1. La₂Cu₂GeSn in P6̄m2: DFT (PBEsol) unit-cell volume (6 atoms) 136.2 Å³
2. Co₂PdBi₂ in I4/mmm: r2SCAN meta-GGA volume of the unit cell 190.2 Å³, number of formula units Z 2
3. BaMgGe in P4/nmm: DFT (PBE) unit cell volume (Z = 2) 175.0 Å³, volume per atom 29.17 Å³
4. 2H-CuAlO2 in P63/mmc: MS-B86bl unit cell volume 81.19 Å³, number of atoms in the cell 8
5. C15 CaPd2 in Fd-3m: r2SCAN meta-GGA unit cell volume (Z = 8) 453.0 Å³, volume per atom 18.87 Å³
6. TaSi in Cmmm: PET-OMat-S (machine-learned potential) unit cell volume (Z = 2) 63.41 Å³
7. BeCd₃Te₃S in Cm: r2SCAN meta-GGA volume of the conventional unit cell 463.2 Å³, number of formula units Z 2
8. LiCd₂GaS₄ in I4̄2m: r2SCAN meta-GGA cell volume V (Z = 2) 363.0 Å³, volume per atom 22.69 Å³
9. CdZn2O3 in P3m1: r²SCAN+rVV10 cell volume V (Z = 1) 78.02 Å³
10. CAsF₅N₂OTe₂ in P2₁/c: SevenNet-0+D3(BJ) (machine-learned potential) (remark: doubtful: it relaxed to a cell whose proportions differ from the given one's by over 8%) unit cell volume (48 atoms) 728.1 Å³
11. cuprite Cu₂O: PET-OMAD-S (machine-learned potential) volume of the conventional unit cell 75.41 Å³, number of formula units Z 2
12. ScPdPtSn in F-43m: MS-PBEl cell volume 280.3 Å³, number of formula units Z 4
13. Rh₃Pd₄As₁₀P₄ in P2₁/c: r2SCAN meta-GGA cell volume (Z = 2) 719.9 Å³
14. Cu₂ZnGeTeS₃ in Cm: HSE06 hybrid DFT unit cell volume (Z = 2) 333.1 Å³, volume per atom 20.82 Å³
15. LaOs₂Si in Cmcm: r²SCAN+rVV10 unit cell volume (16 atoms) 307.5 Å³
16. fcc Ar in Fm-3m: r²SCAN+D3(BJ) unit-cell volume (4 atoms) 148.6 Å³